With r2SCAN+U, we obtain for TcMo2Ba4O12 (P63mc) a total magnetic moment of 0.00 μB/formula unit.
Calculations on MgFe2O4 (magnesium ferrite) (I41/amd) with DFT-HSE06 yield a total magnetic moment of 0.00 μB/formula unit.
With DFT-r2SCAN, we obtain for GaY4N3 (P63/mmc) a total magnetic moment of 0.00 μB/formula unit.
With r2SCAN+U, we obtain for Co2HTeO6 (P1) a total magnetic moment of 0.00 μB/formula unit.
With BLYP, we obtain for CoIrLu2 (P4/mmm) a total magnetic moment of 0.40 μB/formula unit.
Calculations on Al4Sb3As (I-42m) with r2SCAN+rVV10 yield a total magnetic moment of 0.00 μB/formula unit.
Calculations on MnNi3Y2Ge4 (P-4m2) with v2-sregTM (remark: other calculations of this phase find no net moment) yield a total magnetic moment of 3.12 μB/formula unit.
With r2SCAN+U, we obtain for VLaNaO4 (I4mm) a total magnetic moment of 0.00 μB/formula unit.
Calculations on MoSrS4 (C2/m) with vdW-DF3-opt2 yield a total magnetic moment of 0.00 μB/formula unit.
With DFT-r2SCAN, we obtain for CrTl2F6 (P-3m1) (remark: other calculations of this phase find no net moment) a total magnetic moment of 2.00 μB/formula unit.
Calculations on cubic ScK3F6 with r2SCAN+rVV10 yield a total magnetic moment of 0.00 μB/formula unit.
Calculations on TlAlW2O8 (P-3m1) with DFT-r2SCAN yield a total magnetic moment of 0.00 μB/formula unit.
With DFT-r2SCAN, we obtain for Ga3CuMn4 (I4/mmm) (remark: the magnetic order is undecided) a total magnetic moment of 0.00 μB/formula unit.
With DFT-r2SCAN, we obtain for NiCo5 (C2/m) a total magnetic moment of 9.89 μB/formula unit.
With DFT-r2SCAN, we obtain for Pd3Co2 (R-3m) a total magnetic moment of 4.99 μB/formula unit.
With r2SCAN+U+rVV10, we obtain for VCr2F6 (P42/mnm) (remark: the magnetic order is undecided) a total magnetic moment of 3.00 μB/formula unit.
Calculations on Sc2ZnTe (Cmcm) with DFT-r2SCAN (remark: the magnetic order is undecided) yield a total magnetic moment of 0.43 μB/formula unit.
With DFT-HSE06, we obtain for NbTlO4 (P2/c) a total magnetic moment of 0.00 μB/formula unit.
With SOGGA, we obtain for Mo3TiS2Se4Te2 (P3m1) a total magnetic moment of 0.26 μB/formula unit.
With r2SCAN+U, we obtain for TiV5(PO4)6 (P1) a total magnetic moment of 0.00 μB/formula unit.
With PBEsol0, we obtain for V2ErRb3O8 (P-3m1) (remark: not the ground state) a total magnetic moment of 3.00 μB/formula unit.
Calculations on NiMnYGe2 (I-4m2) with DFT-PBEsol yield a total magnetic moment of 3.01 μB/formula unit.
With DFT-r2SCAN, we obtain for Si64O (R-3m) a total magnetic moment of 0.00 μB/formula unit.
With HISS, we obtain for GdRbO2 (R-3m) (remark: other calculations of this phase find no net moment) a total magnetic moment of 7.0 μB/formula unit.
Calculations on CaVO3F (P21/m) with DFT-r2SCAN yield a total magnetic moment of 0.00 μB/formula unit.
Calculations on KLiSiF6 (P312) with r2SCANh yield a total magnetic moment of 0.00 μB/formula unit.
With r2SCAN+D3, we obtain for InGdBa2Se5 (Cmc21) (remark: in its own antiferromagnetic order) a total magnetic moment of 0.00 μB/formula unit.
Calculations on Zr4Mg3N7 (R3m) with DFT-r2SCAN yield a total magnetic moment of 0.00 μB/formula unit.
With DFT-r2SCAN, we obtain for Cd2CaP2 (P-3m1) a total magnetic moment of 0.00 μB/formula unit.
With DFT-r2SCAN, we obtain for NaHSe (R3m) a total magnetic moment of 0.00 μB/formula unit.
With DFT-r2SCAN, we obtain for Al5Nb (R-3c) a total magnetic moment of 0.00 μB/formula unit.
With DFT-r2SCAN, we obtain for Hg4Ti2O (P-3m1) a total magnetic moment of 0.00 μB/formula unit.